Computed values

L12 AuCu₃ by r²SCAN -> unit-cell volume (4 atoms) 52.19 Å³
Ag₂SeSnTe₂ (space group Cmc2₁, no. 36) by r²SCAN+rVV10 -> unit cell volume 745.7 Å³, number of formula units Z 4
BiLi₄O₆Tl (space group C2, no. 5) by r²SCAN -> unit cell volume 261.1 Å³, number of atoms in the cell 24, volume per atom 10.88 Å³
Cd3STe2 (space group Imm2) by PET-OMat-S (machine-learned potential) -> cell volume 391.5 Å³, number of formula units Z 2
BiRuO5 (space group P1) by r²SCAN+rVV10 -> unit cell volume 220.5 Å³, number of formula units Z 2
Cd₃SeTe₂ (space group Immm, no. 71) by r²SCAN -> unit-cell volume 317.0 Å³, number of atoms in the cell 12
HfO₈Zr₃ (space group R3̄m, no. 166) by MACE-MPA-0 (machine-learned potential) -> volume of the conventional unit cell (hexagonal axes) 406.8 Å³, number of formula units Z 3
MgOSr₃ (space group Pm3̄m, no. 221) by r²SCAN+D3(BJ) -> volume of the unit cell 147.6 Å³, number of formula units Z 1
layered FeLiO₂ by r²SCAN+U -> conventional cell volume (hexagonal axes, 12 atoms) 109.8 Å³, volume per atom 9.150 Å³
F₆FePdRb (space group P312, no. 149) by r²SCAN+U -> unit cell volume (Z = 1) 159.4 Å³
Be₃Ca₂F₁₂O₄SSr₂ (space group P4̄m2, no. 115) by r²SCAN+rVV10 -> conventional cell volume (Z = 1) 307.2 Å³, volume per atom 12.80 Å³
Ni2CuIn4 (space group I4/mmm) by LDA -> volume of the conventional unit cell (14 atoms) 232.5 Å³
scheelite EuO₄V by r²SCAN -> unit cell volume (24 atoms) 295.7 Å³, volume per atom 12.32 Å³
GaN₅Sc₄ (space group I4̄m2, no. 119) by PET-OMAD-S+D3(BJ) (machine-learned potential) -> unit cell volume 266.1 Å³, number of formula units Z 2
C₄S₆ (space group P2₁/c, no. 14) by r²SCAN+D3(BJ) -> conventional cell volume 382.7 Å³, number of formula units Z 2, volume per atom 19.14 Å³
Sr4PbTe3Se2 (space group Cm) by PBEsol -> cell volume (20 atoms) 663.1 Å³